In2Mg3Se6 (R3, #146) by r2SCAN and r2SCAN+rVV10 → maximum polar-mode LO frequency ω_LO 341 1/cm
La2MgPt4Zn3 (P-4m2, #115) by r2SCAN → 400–700 nm absorption cross section per volume of a sphere in water in the small-particle limit 21 μm²/μm³, 700–1350 nm absorption cross section per volume of a sphere in water in the small-particle limit 5.4 μm²/μm³
CuS (P6_3mc, #186) by r2SCAN → calculated density 4.611 g/cm^3, ⟨d_NN⟩ 2.231 Å, lattice parameter a 3.580 Å, length of lattice vector c 6.204 Å, minimum Cu–neighbor distance d_min 2.231 Å; vs measured: CuS (covellite, P63/mmc): density = 4.7 g/cm³ (specific gravity of mineral)
Ba3CaSr (Cmcm, #63) by r2SCAN → C11 20.1 GPa, C12 8.8 GPa, C13 0.2 GPa, C22 11.9 GPa, C23 7.9 GPa, C33 21.3 GPa